DFT results

2D heterostructure MoSSe/PtTeS; r2SCAN+rVV10 with HSE06 band edges (remark: this method failed a lab check: barrier for holes); hole barrier from the lower sheet into the upper: -0.739 eV
2D heterostructure PtSeS/MoTeSe; r2SCAN+rVV10 with HSE06 band edges (remark: this method failed a lab check: barrier for holes); hole barrier from the lower sheet into the upper: 0.886 eV